First-principles data

Formula; Symmetry; Method; Highest polar longitudinal frequency [cm-1]
GaInZn4O7; P6_3/mmc, No. 194; r2SCAN meta-GGA; 634
CrCaF6; R-3, No. 148; PBEsol+U; 693
r-boron monosulfide; -; r2SCAN and r2SCAN+rVV10; 707
BaGa4O7; C2/c; r2SCAN meta-GGA; 859